{"formula": "orthorhombic ZrPtZn intermetallic", "sg": "Cmcm, No. 63", "xc": "DFT-r2SCAN", "imaginary part of the dielectric constant due to interband transitions at 0.5 eV": 42, "imaginary part of the dielectric constant due to interband transitions at 0.75 eV": 34, "imaginary part of the dielectric constant due to interband transitions at 1 eV": 30, "imaginary part of the dielectric constant due to interband transitions at 1.25 eV": 26, "imaginary part of the dielectric constant due to interband transitions at 1.5 eV": 23, "imaginary part of the dielectric constant due to interband transitions at 2 eV": 18}